Calculated properties

crystal  symmetry  theory  result
Pd3SnP16F48  R3m  r²SCAN+rVV10  cell volume V (hexagonal axes) 7034 Å³; number of formula units Z 6
cubic Sr<sub>6</sub>Bi<sub>2</sub>NS  #225  r²SCAN+rVV10  cell volume V 1270 Å³; number of formula units Z 4
tetragonal MgGa<sub>4</sub>Al<sub>4</sub>  #139  r²SCAN  cell volume V 306.9 Å³; number of atoms in the cell 18
orthorhombic OsC<sub>2</sub>O<sub>2</sub>I<sub>2</sub>  #61  r²SCAN  cell volume V (Z = 8) 1485 Å³; volume per atom 26.52 Å³
rhombohedral AlGeSe<sub>3</sub>  #148  r²SCAN+rVV10  cell volume V (hexagonal axes) 695.4 Å³; number of atoms in the cell 30; volume per atom 23.18 Å³
Mg2Zn4Se2S3Te  Cm  r²SCAN  cell volume V 553.9 Å³; number of atoms in the cell 24
monoclinic PdCu<sub>3</sub>Au  #15  r²SCAN  cell volume V 268.2 Å³; number of atoms in the cell 20
tetragonal Sr<sub>2</sub>SnPbO<sub>6</sub>  #123  GGA-PBE  cell volume V 147.9 Å³; number of atoms in the cell 10
monoclinic SbPSe<sub>3</sub>  #11  r²SCAN  cell volume V 270.1 Å³; number of formula units Z 2
monoclinic Lu<sub>2</sub>FeAlO<sub>6</sub>  #14  r²SCAN  cell volume V 209.0 Å³; number of formula units Z 2
monoclinic BaAgPuO<sub>5</sub>  #15  r²SCAN  cell volume V (32 atoms) 561.6 Å³; volume per atom 17.55 Å³
Li3Sm2TmSe6  C2/m  r²SCAN  cell volume V (24 atoms) 567.1 Å³; volume per atom 23.63 Å³